Simulation summary

When V6Cu3Ag (Amm2) is calculated with LDA (remark: doubtful: it includes the strain energy of another functional's geometry), the V3Ag2–V3Cu2 mixing energy (I4/mmm endmembers as reference) is 25.37 meV per atom.